[r2SCAN meta-GGA] Zr4N3 [I4/mmm], (101) surface, ending in half a plane of Zr over ZrN: tensile surface stress averaged over directions = 1.4 N/m
[r2SCAN+rVV10 shifted to the HSE06 gap] C8H6N2O5W [P-1]: refractive index at 589 nm (at 29° from b) = 1.96, refractive index at 589 nm (at 15° from c) = 2.20, refractive index at 589 nm (at 34° from a) = 2.30